r²SCAN run on GaRh5Ca2B2 (P4/mbm, #127) finished: energy above hull = 3 meV/atom, cohesive energy = 5.34 eV/atom, states at Fermi level = 0.28 per eV per atom, unenhanced Sommerfeld coefficient = 6.5 mJ/(mol K²), density = 8.25 g/cm³